First-principles data

Pd2Pb2SeS (space group Pc), 2 + 2 superlattice by MACE-MPA-0 (machine-learned potential) (remark: doubtful: it relaxed to a cell whose proportions differ from the given one's by over 8%) -> volume per atom 22.3 Å³ per atom